DFT results

Formula, Space group, Functional, Result
Br6CsPuRb, Cc, r2SCAN+U, energy above hull 6 meV/atom; density 4.61 g/cm³
Zn2SnO4 (101) [spinel (111)] grown on MgCN2 (01-12), -, r2SCAN+rVV10, work of separation 1.14 J/m²; shortest distance across 1.96 Å; interface dipole -0.17 eV
alpha-O4TeV, -, r2SCAN+U+rVV10, mean Bader basin volume (V) 7.5 Å³; mean Bader basin volume (Te) 16.5 Å³; mean Bader basin volume (O) 13.4 Å³
As2CuLa2O2Rh, P-4m2, DFT-r2SCAN, vibrational free energy (50 K) 35 meV/atom; vibrational free energy (100 K) 31 meV/atom; vibrational free energy (200 K) 12 meV/atom; vibrational free energy (298 K) -18 meV/atom; vibrational free energy (600 K) -150 meV/atom; vibrational free energy (1000 K) -384 meV/atom